Crystal  Symmetry  System  Theory  Remark  Result  observed
Ga2V3TaC2  P3m1  -  r²SCAN  -  bulk elastic modulus 191 GPa  -
α-Si3N4  -  magnesium at the silicon position, Wyckoff position 6c at (0.09, 0.83, 0.29)  r2SCAN with HSE06 band edges  further charges may be stable  spectral width of the emission at T = 300 K (e⁻ capture, initial q = -1) 0.67 eV  -
Al3Rh2NiTi2Hf  Amm2  -  r²SCAN  -  C_abs/V of a small sphere in water (400–700 nm) 12 μm²/μm³; C_abs/V of a small sphere in water (700–1350 nm) 3.7 μm²/μm³  -
Mg3Zn4S5Se2  R3m  -  r²SCAN  -  harmonic average of the effective mass of holes over crystal directions 0.716 m_e  -
RuB  Immm  -  r²SCAN  -  electric field gradient (EFG) Vzz at ruthenium nuclei 6.59 ×10²¹ V/m²; η of the EFG at Ru 0.37; absolute value of eQV_zz/h at the ruthenium nucleus 73.3 MHz; highest zero-field quadrupole resonance frequency of the Ru nuclei 21.4 MHz; electric field gradient (EFG) Vzz at boron nuclei 0.45 ×10²¹ V/m²; η of the EFG at B 0.18  -
BiZrLaO6  P312  -  HSE06  -  calculated energy gap 3.43 eV  -
MgAu2F8  P21/c  F vacancy, site 4e at 0.43 0.7 0.28  HSE06  -  donor level (+1/0) above Ev 1.28 eV; donor level (+1/0) below Ec 2.90 eV; acceptor level (0/-1) above Ev 4.06 eV; acceptor level (0/-1) below Ec 0.12 eV  -
K3VO8  I-42m  -  r²SCAN  -  maximum effective transverse piezoelectric stress constant of a clamped thin film 0.59 C/m²  -
NpCeNa2Se4  P2/m  -  r2SCAN+rVV10  -  average volume per atom 27.0 Å^3/atom  -
Pt4SSe6Te  P3m1  -  r2SCAN+SOC  doubtful: it includes the strain energy of another functional's geometry  E_form -0.41 eV/atom  -
rhombohedral NaHoS2 (10-11)/cubic Dy2O3 (110) interface  -  -  r2SCAN+rVV10  -  work per unit area to separate the interface into two free surfaces 1.15 J/m2; shortest nearest-neighbour distance across the interface 2.18 angstrom; potential step due to the interface dipole 1.49 eV  -
PdZrGe  Pnma  -  r2SCAN+SOC  The undoped crystal's own electrons and holes change the coefficient by 10 μV/K or more up to 10²⁰ per cm³ at 300 K, up to 10²¹ at 600 K and up to 10²¹ at 900 K, and the second set's often at heavier doping and lower temperature too. Those values, of which some even have their sign reversed, hang on the overlap, and on giving electrons and holes the same relaxation time. HSE06 gives these bands no gap  thermoelectric power of the undoped crystal parallel to the a axis at 300 K 25 μV K⁻¹; thermoelectric power of the undoped crystal parallel to the a axis at 600 K 43 μV K⁻¹; thermoelectric power of the undoped crystal parallel to the a axis at 900 K 34 μV K⁻¹; b-axis Seebeck coefficient αb (undoped, T = 300 K) -37 μV K⁻¹; b-axis Seebeck coefficient αb (undoped, T = 600 K) -40 μV K⁻¹; b-axis Seebeck coefficient αb (undoped, T = 900 K) -32 μV K⁻¹  -
AlBiBa2Se5  Cmc21  -  r2SCAN and r2SCAN+rVV10  -  static εr 19.6  -
NOF3(100)  P21/c  -  r2SCAN+rVV10  -  γ_surf 0.09 J/m2  -
C6H4Cl2N2NiS  Pmma  -  r2SCAN+rVV10  -  stiffness coefficient c44 0.0 GPa; stiffness coefficient c55 14.8 GPa; stiffness coefficient c66 0.4 GPa  -
Sn2La6TeSe3  C2/m  -  r2SCAN+rVV10  -  average volume per atom 31.6 Å^3/atom  -
NiCo3  P-6m2  at 16 GPa  TPSS  -  mean density of states in a window of roughly ±0.2 eV centred on EF 0.855 states/eV per atom; average band velocity magnitude at EF 3.290 10⁵ m/s; spin polarization ratio near the Fermi energy -67.85 %; largest atomic spin magnetic moment 1.687 μ_B  -
ZrCs2O3  Cmcm  free carriers (electrons)  HSE06+SOC  -  thermoelectric power at 300 K and a carrier density of 1e+18 cm⁻³ -506 μV K⁻¹; thermoelectric power at 300 K and a carrier density of 1e+19 cm⁻³ -313 μV K⁻¹; thermoelectric power at 300 K and a carrier density of 1e+20 cm⁻³ -150 μV K⁻¹; thermoelectric power at 300 K and a carrier density of 1e+21 cm⁻³ -44 μV K⁻¹  -
cubic La2Hf2O7 (110)/cubic PbTiO3 (110) interface  -  -  r2SCAN+rVV10  -  work per unit area to separate the interface into two free surfaces 0.98 J/m2; shortest nearest-neighbour distance across the interface 2.08 angstrom; potential step due to the interface dipole 0.41 eV  -
La2PtZn3  Pmm2  -  r²SCAN  -  C_abs/V of a small sphere in water (400–700 nm) 28 μm²/μm³; C_abs/V of a small sphere in water (700–1350 nm) 4.3 μm²/μm³  -
MgRb3Cs3F8  R-3m  -  r2SCAN shifted to the HSE06 gap  -  photon energy at which the direct absorption coefficient reaches 1 μm⁻¹ 6.62 eV; calculated absorption threshold measured from the band-gap energy 0.31 eV; photon energy at which the direct absorption coefficient reaches 10 μm⁻¹ 9.40 eV; direct absorption coefficient at 589 nm 0.00 per μm; ideal solar cell efficiency for a 0.5 μm thick absorber with direct absorption only 0.0 %  -
C6H5Cu2N5  P21/c  S on N's site, site 4e at 0.29 0.06 0.78  HSE06  further charges may be stable  donor level (+1/0) above Ev 1.26 eV; donor level (+1/0) below Ec 1.74 eV  -
C14 Be2Fe  P63/mmc  double counting: fixed, bands: r2scan, kelvin: 600  r2SCAN+DMFT at 600 K with a fixed double counting, paramagnetic  -  band gap of the paramagnetic state from DMFT 0.0 eV; largest long-lived local moment along one axis in paramagnetic DMFT 0.90 μ_B; largest instantaneous local magnetic moment along one axis from DMFT 1.88 μ_B  Be2Fe (P63/mmc): band gap 0 eV (a metal, no gap)
NiCo2Cr  R-3m  -  r²SCAN  -  magnetization 0.016 T; DOS spin polarization at EF -73 %  -